Calculated properties

Ta2Al3C4 (space group P63/mmc) / GGA-PBEsol / unit cell volume 199.3 Å³ / number of formula units Z 2
Li$_7$Fe$_2$O$_9$ (space group P1, No. 1) / r2SCAN+U / unit cell volume 146.7 Å³ / number of atoms in the cell 18 / volume per atom 8.150 Å³
Sr$_3$Ca$_3$Zn$_2$ (space group Pmmm, No. 47) / r2SCAN meta-GGA / unit cell volume 601.7 Å³ / number of formula units Z 2
nickel diarsenide (space group C2/c, No. 15) / PET-OMat-S (machine-learned potential) / unit cell volume 215.6 Å³ / number of atoms in the cell 12
HgAg$_4$ (space group Immm, No. 71) / SevenNet-l3i5 (machine-learned potential) / unit cell volume (Z = 2) 190.5 Å³
NiAu$_5$Sn$_6$ (space group R$\bar{3}$, No. 148) / GGA-PBEsol / unit cell volume (hexagonal axes, 36 atoms) 773.9 Å³
Sr$_2$HfZrO$_6$ (space group I4/m, No. 87) / MACE-MPA-0 (machine-learned potential) / unit cell volume 283.6 Å³ / number of formula units Z 2 / volume per atom 14.18 Å³
antimony(III) oxyfluoride (space group P2$_1$2$_1$2$_1$, No. 19) / GGA-PBE / unit cell volume 233.0 Å³ / number of atoms in the cell 12